First-principles data

| Crystal | Symmetry | Theory | Phonon energy ħω below which 50% of the resistivity ρ(77 K) arises [meV] |
|---|---|---|---|
| ScRhSi2 | Pnma | r2SCAN meta-GGA | 19 |
| N5 Ti4 | I4/m, tetragonal | r2SCAN meta-GGA | 12 |
| ScSi2 | I41/amd | r2SCAN meta-GGA | 23 |
| Zr8N5 | P-4m2 | r2SCAN meta-GGA | 18 |
| O1 Ti6 | P3̄1c, trigonal | r2SCAN meta-GGA | 16 |
| B2 HoRh | - | r2SCAN meta-GGA | 8.5 |
| Ga3 Ir2 Ti3 | P6̄2m, hexagonal | PBEsol + SOC | 15 |
| As1 Cu1 Ge1 Te1 | R3m, rhombohedral | r2SCAN meta-GGA | 9.1 |
| Ge3 Hf5 | P6₃/mcm, hexagonal | r2SCAN meta-GGA | 12 |
| Bi2 Ga1 Zr6 | P6̄2m, hexagonal | PBEsol + SOC | 13 |
| Bi1 Mg1 Pd6 | P4/mmm, tetragonal | r2SCAN meta-GGA | 9.8 |
| Ge1 Sb1 Te3 | R3m, rhombohedral | PBEsol + SOC | 7.7 |
| Hf2 In5 | P4/mbm, tetragonal | r2SCAN meta-GGA | 12 |
| As3 Rh4 Sr2 Zn1 | P4̄m2, tetragonal | r2SCAN meta-GGA | 8.8 |
| Pd1 Sr1 Zn1 | Pnma, orthorhombic | r2SCAN meta-GGA | 9.9 |